Calculated properties

## amorphous C70Si19H11 at 2.460 g/cm³
r2SCAN+rVV10 results
remark: a learned potential made the glass
k_min(300 K) in the Cahill-Pohl model: 1.7 W/m-K
Cahill-Pohl minimum thermal conductivity at high temperature: 2.8 W/m-K
P-wave velocity V_P: 10.5 km/s
transverse acoustic velocity: 6.06 km/s

## amorphous Sb23Ge7S50Se20
r2SCAN+rVV10 results
remark: a learned potential made the glass; its conductivities tend to be high
k_min(300 K) in the Cahill-Pohl model: 0.30 W/m-K
Cahill-Pohl minimum thermal conductivity at high temperature: 0.31 W/m-K
P-wave velocity V_P: 2.43 km/s
transverse acoustic velocity: 1.33 km/s

## amorphous Ta–Y–Si–O (18.5 at.% Ta, 6.9 at.% Y, 6 at.% Si and 68.6 at.% O)
r2SCAN+rVV10 results
remark: a learned potential made the glass
k_min(300 K) in the Cahill-Pohl model: 0.75 W/m-K
Cahill-Pohl minimum thermal conductivity at high temperature: 0.80 W/m-K
P-wave velocity V_P: 4.05 km/s
transverse acoustic velocity: 2.23 km/s